| compound | space group | method | remark | result |
|---|---|---|---|---|
| HfZrI4Cl4 | P2 | SevenNet-l3i5+D3(BJ) (machine-learned potential) | - | volume of the conventional unit cell 340.8 Å³; number of formula units Z 1 |
| BaNpHfO6 | P-31c | r2SCAN+U | - | volume of the conventional unit cell (18 atoms) 307.1 Å³ |
| Mg2Zn3Se3Te2 | R3m | DFT (r2SCAN) | - | volume of the conventional unit cell (hexagonal axes, 30 atoms) 799.5 Å³; volume per atom 26.65 Å³ |
| CrCu2ZnN | P4/mmm | DFT (PBEsol) | - | volume of the conventional unit cell (5 atoms) 56.11 Å³ |
| MgHg3S4 | P-43m | BLYP | - | volume of the conventional unit cell 219.9 Å³; number of atoms in the cell 8 |
| Nb3AlC | Pm-3m | hybrid DFT (HSE06) | - | volume of the conventional unit cell (5 atoms) 77.76 Å³; volume per atom 15.55 Å³ |
| C14H8S6 | P21/c | HSE06+D3(BJ) | doubtful: the cell isn't fully relaxed | volume of the conventional unit cell (Z = 4) 1428 Å³; volume per atom 12.75 Å³ |
| Pt8Si3 | Pm-3m | DFT (r2SCAN) | - | volume of the conventional unit cell (Z = 1) 174.5 Å³ |